LaCo2SiP(1 0 0) slab (space group I4mm, no. 107), 5.9 Å film by PBEsol+DMFT => γ 12.450 mJ/(mol K²)
TiWVC3 (space group P3m1) by PBEsol+DMFT => γ 7.368 mJ/(mol K²)
SrTiB4 (space group P6/mmm) by PBEsol+DMFT => γ 5.556 mJ/(mol K²)
YZrTi2P2 (space group I4mm, no. 107) by PBEsol+DMFT => γ 14.142 mJ/(mol K²)
MgZrNi2 (space group P4/mmm, no. 123), P4/mmm order with 33% unlike pairs by PBEsol+DMFT => γ 7.352 mJ/(mol K²)
CoPd2In2 (space group P3m1) by PBEsol+DMFT => γ 25.100 mJ/(mol K²)
hcp Fe by PBEsol+DMFT => γ 4.218 mJ/(mol K²) [expt.: Fe (α, Im-3m): Sommerfeld coefficient 4.98 mJ/(mol K²) (low-temperature specific heat)]
NiCu8 (space group I4/mmm, no. 139) by PBEsol+DMFT => γ 7.983 mJ/(mol K²)
Rh6PdPt (space group Cmmm) by PBEsol+DMFT => γ 36.256 mJ/(mol K²)
CoIrSb2O8 (space group P-1, no. 2), +1.5% biaxial strain in the (010) plane by PBEsol+DMFT => γ 22.49 mJ/(mol K²)
Ni2Cu (space group P-3m1) by PBEsol+DMFT => γ 39.60 mJ/(mol K²)
Mo2Sn3Si (space group Fmm2, no. 42) by PBEsol+DMFT => γ 7.068 mJ/(mol K²)
SrNi2Si (space group R-3m, no. 166) by PBEsol+DMFT => γ 6.600 mJ/(mol K²)
TiCu2Al (space group Fm-3m) by PBEsol+DMFT => γ 4.444 mJ/(mol K²)
Ni3Ga (space group Fm-3m, no. 225) by PBEsol+DMFT => γ 9.352 mJ/(mol K²) [expt.: Ni3Ga (Cu3Au type, Pm-3m): Sommerfeld coefficient 24 mJ/(mol K²)]
W3MoN4 (space group Pmn21, no. 31) by PBEsol+DMFT => γ 9.264 mJ/(mol K²)
ScNbGe (space group P4/nmm, no. 129) by PBEsol+DMFT => γ 10.272 mJ/(mol K²)
Pt3Ni2 (space group C2/m) by PBEsol+DMFT => γ 34.975 mJ/(mol K²)
SrRu2BGe2 (space group P4/mmm, no. 123) by PBEsol+DMFT => γ 5.934 mJ/(mol K²)
OsRhPtNi (space group Pmmm, no. 47), on the lattice of FeRhPtNi by PBEsol+DMFT => γ 14.996 mJ/(mol K²)
Ti6CrSb2 (space group Amm2, no. 38), -2% uniaxial strain along [001] by PBEsol+DMFT => γ 25.092 mJ/(mol K²)
Ta2V2C3(0 0 1) slab (space group C2/m, no. 12), 5.0 Å film by PBEsol+DMFT => γ 13.797 mJ/(mol K²)
AgNiP (space group I4/mmm, no. 139) by PBEsol+DMFT => γ 5.427 mJ/(mol K²)
LaRhNiSi2 (space group I-4m2, no. 119) by PBEsol+DMFT => γ 12.625 mJ/(mol K²)